Calculated properties

1. Ga3Ge2NbO14Sr3 (space group P321, no. 150), electrons as charge carriers: r²SCAN + spin-orbit coupling thermoelectric power at 900 K and a carrier density of 1e+18 cm⁻³ -694 uV/K, thermoelectric power at 900 K and a carrier density of 1e+19 cm⁻³ -496 uV/K, thermoelectric power at 900 K and a carrier density of 1e+20 cm⁻³ -302 uV/K, thermoelectric power at 900 K and a carrier density of 1e+21 cm⁻³ -124 uV/K
2. MoS2 (space group P63/mmc), electrons: HSE06 + spin-orbit coupling thermoelectric power at 900 K and a carrier density of 1e+18 cm⁻³ -723 uV/K, thermoelectric power at 900 K and a carrier density of 1e+19 cm⁻³ -525 uV/K, thermoelectric power at 900 K and a carrier density of 1e+20 cm⁻³ -329 uV/K, thermoelectric power at 900 K and a carrier density of 1e+21 cm⁻³ -153 uV/K
3. Ag2CdGeSe2Te2 (space group C2, no. 5), electrons as charge carriers: r²SCAN + spin-orbit coupling (remark: The undoped crystal's own electrons and holes change the coefficient by 10 μV/K or more up to 10¹⁸ per cm³ at 600 K and up to 10¹⁹ at 900 K, and the second set's often at heavier doping and lower temperature too. Those values hang on the gap, and on giving electrons and holes the same relaxation time. r2SCAN usually makes a gap too narrow. HSE06 gives these bands a gap of 0.67 eV) thermoelectric power at 900 K and a carrier density of 1e+18 cm⁻³ -134 uV/K, thermoelectric power at 900 K and a carrier density of 1e+19 cm⁻³ -172 uV/K, thermoelectric power at 900 K and a carrier density of 1e+20 cm⁻³ -134 uV/K
4. CuO4V (space group Imma, no. 74), electrons as charge carriers: r²SCAN + spin-orbit coupling (remark: The undoped crystal's own electrons and holes change the coefficient by 10 μV/K or more up to 10²⁰ per cm³ at 600 K and up to 10²⁰ at 900 K, and the second set's often at heavier doping and lower temperature too. Those values, of which some even have their sign reversed, hang on the gap, and on giving electrons and holes the same relaxation time. r2SCAN usually makes a gap too narrow. HSE06 gives these bands a gap of 1.88 eV) thermoelectric power at 900 K and a carrier density of 1e+18 cm⁻³ 71 uV/K, thermoelectric power at 900 K and a carrier density of 1e+19 cm⁻³ 52 uV/K, thermoelectric power at 900 K and a carrier density of 1e+20 cm⁻³ -129 uV/K, thermoelectric power at 900 K and a carrier density of 1e+21 cm⁻³ -221 uV/K